Computed values

1. Sc3ZrO5N (space group I212121): r²SCAN+rVV10 mass per unit volume 4.38 g cm⁻³, energy above the convex hull of competing phases 21 meV atom⁻¹, cohesive energy of the solid 7.30 eV atom⁻¹